tetragonal Sc₅Au₄In in P4/mmm, #123 by r2SCAN => interband contribution to ε_2 at 0.5 eV 61, interband contribution to ε_2 at 0.75 eV 24, interband contribution to ε_2 at 1 eV 14, interband contribution to ε_2 at 1.25 eV 13, interband contribution to ε_2 at 1.5 eV 12, interband contribution to ε_2 at 2 eV 9.3
rhombohedral CdGeIn₄O₈ in R3m, #160 by r2SCAN => atomic volume 14 Å3/atom
Li2B10H10 in P6422 by HSE06 => calculated E_g 6.0 eV
orthorhombic Y₂Ir₂Ag in Immm, #71 by r2SCAN => unscreened plasma frequency 4.10 eV, root mean square (RMS) electron velocity on the Fermi surface 5.25 ×10⁵ m/s, λ × ρ_0 16.5 ×10⁻¹⁶ Ω m², minimum plasma frequency 3.72 eV, maximum plasma frequency 4.72 eV, resistivity × MFP along the best axis 13.0 ×10⁻¹⁶ Ω m²
K2CmF6 in Immm by r2SCAN => energy above the ground-state hull 0.0 meV per atom, crystal binding energy relative to isolated atoms 4.57 eV per atom, ρ_calc 4.85 g/cm³, M_tot 6 μB per formula unit, ΔH_f (incl. SOC) -3.396 eV per atom
tetragonal LuVNO in P4/mmm, #123 by LDA (VWN) => largest local magnetic moment (spin contribution) 2.013 μ_B
tetragonal Sr₂MnNi₃Ge₄ in P-4m2, #115 by r2SCAN => local magnetic moment on Mn 3.62 μ_B
cubic V₃Sb(111)/fluorite-type HgF₂(111) stack by r2SCAN+rVV10 (remark: this method failed a lab check: work of separation) => work of interfacial separation 4.26 J m-2
cubic Y₂O₃, r2SCAN-optimized structure by CAM-B3LYP => calculated minimum direct energy gap 8.82 eV [lab value: band gap = 5.6 eV (approximate)]
hexagonal V₃MnGa₂N₂ in P6₃/mmc, #194, double counting: following, bands: r2scan, kelvin: 600 by r2SCAN+DMFT at 600 K => magnetic-ion character at the poorer band edge in DMFT, set to 0 if gapless or if a wide band determines the gap 0.00 %
monoclinic KSn₄Te₅ in C2/m, #12 by r2SCAN+rVV10 => bulk modulus 38 GPa
TiNi2Si6 in Immm by MACE-MPA-0 (machine-learned potential) => bulk modulus 121 GPa
orthorhombic ordered Cd₀.₅Zn₀.₅O in Pmn2₁, #31 by r2SCAN => Bader partial charge averaged over Cd sites 1.20 e, Bader partial charge averaged over Zn sites 1.27 e, Bader partial charge averaged over O sites -1.24 e
TaW3 in Cmmm by r2SCAN => V_zz at the Ta nucleus 8.28 ×10²¹ V/m², Ta quadrupolar asymmetry parameter η_Q 0.27, Ta quadrupolar coupling constant C_Q (absolute value) 635 MHz, highest nuclear quadrupole resonance frequency of tantalum 135 MHz
orthorhombic BaSrMgS₂I₂ in Cmcm, #63 by MVS => electron effective mass 0.47 m0
tetragonal Ba₈Sr₂₃VO₃₂ in P4/mmm, #123 by r2SCAN => atomic volume 18 Å3/atom
Ir₅CoAl₄, film, in (110) orientation,, roughly 8 angstroms thick by r2SCAN => calculated E_g 0.0 eV
tetragonal BaCoAm₂S₅ in I4/mcm, #140 by r2SCAN => Am 5f-band center vs. E_F (occupied states) -0.77 eV, per-atom electron population of the occupied S(3p) states 4.7, S 3p-band center vs. E_F (occupied states) -2.81 eV
In₀.₄₃₇₅Ga₀.₅₆₂₅P₀.₃₁₂₅Sb₀.₆₈₇₅–InP heterointerface, coherently strained to (001)-oriented InP by HSE06+SOC => hole barrier from In₀.₄₃₇₅Ga₀.₅₆₂₅P₀.₃₁₂₅Sb₀.₆₈₇₅ into InP 1.100 eV, calculated energy gap of InP 1.384 eV
monolayer MoS₂/Ti₂CCl₂ by r2SCAN+rVV10 => unrelaxed work of adhesion 0.300 J m-2, interfacial separation d_int 3.219 angstrom, work function Φ of the contact 4.625 eV, vacuum level shift on adding the 2D layer 0.170 eV
orthorhombic CaWB₄ in Pbam, #55 by r2SCAN => unscreened plasma frequency 0.96 eV, root mean square (RMS) electron velocity on the Fermi surface 2.31 ×10⁵ m/s, λ × ρ_0 139 ×10⁻¹⁶ Ω m², minimum plasma frequency 0.87 eV, maximum plasma frequency 1.12 eV, resistivity × MFP along the best axis 110 ×10⁻¹⁶ Ω m²
cubic SrMg(110)/tetragonal ZnGeAs₂(101) stack by r2SCAN+rVV10 (remark: this method failed a lab check: work of separation) => work of interfacial separation 1.62 J m-2
cubic K₃BiTe₄ in I-43m, #217 by r2SCAN => lowest zone-centre optic mode frequency (negative when imaginary) 31.67 cm^-1
orthorhombic Zn₂In in Cmcm, #63 by HSE06 => lowest zone-centre optic mode frequency (negative when imaginary) 28.73 cm^-1
(211)-oriented Heusler TbCu₂In surface by PBEsol => work function φ 3.7 eV
monoclinic CsTl₂FeF₆ in P2₁/c, #14 by r2SCAN+U => energy above the ground-state hull 24 meV per atom, ρ_calc 5.98 g/cm³, ΔH_f (incl. SOC) -2.425 eV per atom
orthorhombic In₂AlN₃ in Cmc2₁, #36, temp. 600 K by r2SCAN => lattice heat conductivity 20 W m-1 K-1, k_L (no isotope scattering) 20 W m-1 K-1, phonon thermal conductivity for a grain size of 100 nm 8.4 W m-1 K-1, phonon thermal diffusivity 7.1 mm²/s, ρc_v 2.78 MJ/(m³ K), anharmonic linewidth/frequency (heat-capacity-weighted, %) 0.90
α-Al₂O₃, La-for-Al substitution next to an O vacancy defect by HSE06 (remark: a lower state of La_Al–v_O(+3) may be missing) => pair binding energy (La(Al)• + Vac(O)•• -> (La(Al)-Vac(O))•••, positive if bound) 2.03 eV
tetragonal Pd₅PtAs in P4/mmm, #123 by r2SCAN => per-atom electron population of the occupied As(4p) states 3.3, As 4p-band center vs. E_F (occupied states) -5.26 eV
InV2O5 in Cmcm by r2SCAN+U => elastic constant C11 326 GPa, elastic constant C12 151 GPa, elastic constant C13 118 GPa, elastic constant C22 267 GPa, elastic constant C23 112 GPa, elastic constant C33 239 GPa
MgScRhO4 in Imma by r2SCAN+SOC => spin-splitting energy ΔE (VB) 0.00 meV, spin-splitting parameter α of the valence band 0.00 eV Å, magnitude of the conduction-band spin splitting 0.00 meV, linear spin-splitting coefficient of the conduction band 0.00 eV Å
orthorhombic Ag₂SnTeSe₂ in Cmc2₁, #36 by HSE06+SOC => thermoelectric power of the undoped crystal at 600 K with density-of-states scattering -522 μV K⁻¹, thermoelectric power of the undoped crystal at 900 K with density-of-states scattering -342 μV K⁻¹